First-principles data

Formula; Symmetry; Theory; DMC cohesive energy [eV/atom]
Sb2TeS2O14; C2/m; diffusion Monte Carlo on cohesion (with LDA's fixed nodes); 3.96